BaCuCm2O5 (P4/mbm) / r²SCAN / energy above the convex hull: 0.0 meV atom⁻¹ / atomisation energy per atom: 5.87 eV per atom / crystal density: 9.98 g/cm³ / total magnetic moment: 0.00 μB per formula unit / formation energy E_f calculated with spin–orbit coupling (SOC): -2.782 eV per atom